formula & space group & theory & result \\
\hline
cubic Tl$_{2}$AgAlF$_{6}$ & Fm-3m & r²SCAN & cell volume V 611.2 Å³; number of atoms in the cell 40 \\
tetragonal Mo$_{2}$CoNi$_{4}$Cu & P4/mmm & PET-OMat-S (machine-learned potential) & volume of the conventional unit cell (8 atoms) 96.19 Å³ \\